HSE06 predicts that hexagonal MgK₆O₄(101̄0) surface in No. 186 (outermost layer K, subsurface 2 K, from the bulk band edges) (remark: The ionisation energy lies outside the usual range, so it may be wrong) has a surface ionization potential of 2.2 eV.
r2SCAN predicts that Heusler SnTiRu₂(110) surface (outermost layer SnTiRu2, subsurface SnTiRu2, from the bulk band edges) has a surface ionization potential of 3.9 eV.
r2SCAN gives tetragonal InMg₂AgS₄(101) surface in No. 121 (outermost layer a half-occupied layer of Ag, subsurface S, from the bulk band edges) a surface ionization potential of 6.3 eV.
r2SCAN predicts that the (0001) surface of La4Hf3O12 in R-3 has a surface ionization potential of 5.6 eV.